Computed values

Task: estimate the r2SCAN+rVV10 result for monoclinic Rb2Hg2PdBr8 (C2/m).
Answer: main component Vzz of the bromine EFG tensor 45.74 10²¹ V/m², field-gradient asymmetry (Vxx − Vyy)/Vzz at the Br nucleus 0.10, ν_NQR(⁷⁹Br) 170.97 MHz and ⁷⁹Br nuclear quadrupole coupling constant 341.43 MHz

Q: What does r2SCAN+rVV10 give for rhombohedral CaPdBr6 (R-3)?
A: The main component Vzz of the bromine EFG tensor is 55.19 10²¹ V/m², the field-gradient asymmetry (Vxx − Vyy)/Vzz at the Br nucleus is 0.25, the ν_NQR(⁷⁹Br) is 208.09 MHz and the ⁷⁹Br nuclear quadrupole coupling constant is 411.99 MHz.